DFT results

At the r2SCAN+rVV10 level, C5H6N6S4 in P-1 shows an elastic constant (C44) of 5.1 GPa, an elastic constant (C55) of 13.1 GPa, an elastic constant (C66) of 9.4 GPa, an elastic constant (C14) of 0.6 GPa, an elastic constant (C15) of -1.0 GPa and an elastic constant (C16) of -7.1 GPa.
According to DFT (r2SCAN), YNi2Al3 in P6/mmm has an elastic constant (C11) of 219 GPa, an elastic constant (C12) of 63.7 GPa, an elastic constant (C13) of 72.0 GPa, an elastic constant (C33) of 260 GPa and an elastic constant (C44) of 92.4 GPa.
At the r2SCAN+rVV10 level, Y5Te6 in C2/m shows an elastic constant (C44) of 45.8 GPa, an elastic constant (C55) of 47.6 GPa, an elastic constant (C66) of 33.5 GPa, an elastic constant (C15) of -21.0 GPa, an elastic constant (C25) of 18.6 GPa and an elastic constant (C35) of -1.2 GPa.
According to DFT (r2SCAN), Ga2Se3O12 in R-3 has an elastic constant (C15) of 2.6 GPa.
According to r2SCAN+U, PtCoNd2O6 in P21/c has an elastic constant (C11) of 232 GPa, an elastic constant (C12) of 157 GPa, an elastic constant (C13) of 135 GPa, an elastic constant (C22) of 236 GPa, an elastic constant (C23) of 154 GPa and an elastic constant (C33) of 260 GPa.
According to r2SCAN+rVV10, Sr2NI in R-3m has an elastic constant (C11) of 93.5 GPa, an elastic constant (C12) of 30.7 GPa, an elastic constant (C13) of 25.1 GPa, an elastic constant (C33) of 88.2 GPa, an elastic constant (C44) of 28.3 GPa and an elastic constant (C14) of 6.4 GPa.
At the DFT (r2SCAN) level, HfIn2MgO6 in R3 shows an elastic constant (C11) of 294 GPa, an elastic constant (C12) of 141 GPa, an elastic constant (C13) of 105 GPa, an elastic constant (C33) of 236 GPa, an elastic constant (C44) of 71.4 GPa and an elastic constant (C14) of 11.2 GPa.
At the DFT (r2SCAN) level, ZrCu2Te2Se in C2/m shows an elastic constant (C46) of 1.8 GPa.